{"compound": "CuY₂Ge₃", "space_group": "Fmmm", "method": "DFT (r2SCAN)", "electrons per atom (filled shells, Ge 4p)": 3.0, "band centre from the Fermi level (filled shells, Ge 4p) [eV]": -3.70}
{"compound": "CaAs", "space_group": "P-62m", "system": "holes", "method": "HSE06 + SOC", "Seebeck coefficient at 900 K (doping 1e+18 per cm³) [μV/K]": -190, "Seebeck coefficient at 900 K (doping 1e+19 per cm³) [μV/K]": -75, "Seebeck coefficient at 900 K (doping 1e+20 per cm³) [μV/K]": 175, "Seebeck coefficient at 900 K (doping 1e+21 per cm³) [μV/K]": 76}
{"compound": "TaLaAsO", "space_group": "P4/nmm", "method": "DFT (r2SCAN)", "field gradient Vzz (La) [×10²¹ V/m²]": 2.20, "field gradient's asymmetry (La)": 0.00, "quadrupole coupling size (La) [MHz]": 11.0, "highest NQR line (La) [MHz]": 2.35, "field gradient Vzz (Ta) [×10²¹ V/m²]": 15.1, "field gradient's asymmetry (Ta)": 0.00}
{"compound": "Ru₃V", "space_group": "P6₃/mmc", "system": "(0001) facet, 4.2 Å slab", "method": "HISS", "calculated band gap [eV]": 0.0}
{"compound": "clinopyroxene CaZnGe2O6", "space_group": "C2/c", "system": "at 600 K", "method": "DFT (r2SCAN)", "lattice thermal conductivity (a) [W/(m K)]": 2.2, "lattice thermal conductivity (b) [W/(m K)]": 1.9, "lattice thermal conductivity (c) [W/(m K)]": 2.9}
{"compound": "Zn₂Mg₄La", "space_group": "P4₂/mnm", "method": "r2SCAN, from the optical spectrum", "plasma energy of the free electrons [eV]": 3.42}
{"compound": "Cd₂MgSe₂S", "space_group": "Cmc2₁", "system": "V_{Se}, growth conditions most conducive to defect formation", "method": "r2SCAN+rVV10 with HSE06 band edges", "formation energy with Fermi level at valence band top (charge +2) [eV]": -0.77, "formation energy with Fermi level at valence band top (charge 0) [eV]": 1.60, "formation energy with Fermi level at valence band top (charge -1) [eV]": 4.41, "formation energy with Fermi level at valence band top (charge -2) [eV]": 7.30}
{"compound": "PbTe(100) [Fm3̄m]/LaOBr(001) [P4/nmm] heterojunction", "method": "r2SCAN+rVV10 with HSE06 band edges", "valence offset (film less substrate) [eV]": 2.96, "conduction offset (film less substrate) [eV]": -1.68}
{"compound": "Fe₆Si₂B", "space_group": "P6̄2m", "method": "DFT (r2SCAN)", "elastic constant (C11) [GPa]": 348, "elastic constant (C12) [GPa]": 157, "elastic constant (C13) [GPa]": 151, "elastic constant (C33) [GPa]": 270, "elastic constant (C44) [GPa]": 138}
{"compound": "Cd₂Ge₂AsP₃", "space_group": "C2", "system": "absolute temperature 300 K", "method": "DFT (r2SCAN)", "cubic forces at classical thermal displacements percent of harmonic": 18, "four phonon percent of heat carrying phonons scattering": 11, "tunnelling percent of conductivity": 1}
{"compound": "GaV₂Nb", "space_group": "P4/mmm", "method": "r2SCAN + SOC", "orbital moments (spins along c, V) [μB]": -0.025, "orbital moments (spins along a, V) [μB]": -0.028}
{"compound": "NiMn2Ti3(PO4)6", "space_group": "R3", "method": "r2SCAN+U", "mean Bader basin volume (Ni) [Å³]": 8.6, "mean Bader basin volume (Mn) [Å³]": 11.6, "mean Bader basin volume (Ti) [Å³]": 6.8, "mean Bader basin volume (P) [Å³]": 2.8, "mean Bader basin volume (O) [Å³]": 15.4}
{"compound": "Ba2P2TeO9", "space_group": "P-1", "system": "at 600 K", "method": "DFT (r2SCAN)", "frequency below which heat is carried (50%) [cm-1]": 36, "frequency below which heat is carried (90%) [cm-1]": 181}
{"compound": "YbKFr₂F₆", "space_group": "Fm3̄m", "method": "DFT (r2SCAN)", "calculated band gap [eV]": 1.2}
{"compound": "TiMo2C2", "space_group": "C2/c", "method": "DFT (r2SCAN)", "electrons per atom (filled shells, Ti 3d)": 2.8, "band centre from the Fermi level (filled shells, Ti 3d) [eV]": -2.93, "electrons per atom (filled shells, Mo 4d)": 5.0, "band centre from the Fermi level (filled shells, Mo 4d) [eV]": -3.47, "electrons per atom (filled shells, C 2p)": 3.2, "band centre from the Fermi level (filled shells, C 2p) [eV]": -4.79}
{"compound": "AgInTe2", "space_group": "I-42d", "method": "DFT (r2SCAN)", "lowest optical phonon at the zone centre (negative if imaginary) [cm⁻¹]": 29.06}
{"compound": "SrCaSnCl6", "space_group": "P42nm", "method": "r2SCAN+rVV10", "mean Bader charge (Sr) [e]": 1.64, "mean Bader charge (Ca) [e]": 1.61, "mean Bader charge (Sn) [e]": 1.38, "mean Bader charge (Cl) [e]": -0.77}
{"compound": "In₂Zr₆N", "space_group": "Fm3̄m", "method": "DFT (r2SCAN)", "states at the Fermi level per eV per atom of its element (Zr 4d)": 1.15, "states at the Fermi level per eV per atom of its element (In 5s)": 0.008, "states at the Fermi level per eV per atom of its element (In 5p)": 0.26, "states at the Fermi level per eV per atom of its element (N 2p)": 0.25}
{"compound": "Cd(C₅H₃O₂N₂)(N₃)", "space_group": "P2₁/c", "method": "hybrid DFT (HSE06)", "calculated band gap [eV]": 3.6}
{"compound": "Si7Ge", "space_group": "I-42m", "method": "DFT (r2SCAN)", "elastic constant C33 [GPa]": 163.7, "elastic constant C44 [GPa]": 81.18, "Poisson's ratio (Hill average)": 0.210, "Vickers hardness (empirical estimate) [GPa]": 10.26, "longitudinal speed of sound in a polycrystal [km/s]": 8.219, "transverse speed of sound in a polycrystal [km/s]": 4.981}
{"compound": "CuInSe₂(110) [I4̄2d] deposited on AlAs(110) [F4̄3m]", "method": "r2SCAN+rVV10", "work of separation [J/m²]": 1.52, "shortest distance across [Å]": 2.34, "interface dipole [eV]": 0.01}
{"compound": "CH₃CoNa₃O₇P₂", "space_group": "P2₁/m", "system": "(001) facet, 2 Na termination above O", "method": "r2SCAN+rVV10", "outer atoms move out from slab middle (Na) [Å]": -0.63}
{"compound": "Pd5Hg", "space_group": "Cm", "method": "DFT (r2SCAN)", "remark": "the magnetic order is undecided", "largest atomic moment [μB]": 0.42, "magnetisation [T]": 0.12, "size of the spin polarisation at Fermi level [%]": 58, "lead of parallel spins over the best other order [meV per magnetic atom]": 0.0}
{"compound": "Pt₃Rh₄Ru₂", "space_group": "C2/m", "method": "DFT (r2SCAN)", "plasma frequency [eV]": 5.57, "rms Fermi velocity [×10⁵ m/s]": 4.20, "resistivity times mean free path [×10⁻¹⁶ Ω m²]": 7.32, "lowest plasma frequency [eV]": 4.90, "highest plasma frequency [eV]": 5.92, "resistivity times mean free path along best axis [×10⁻¹⁶ Ω m²]": 6.39}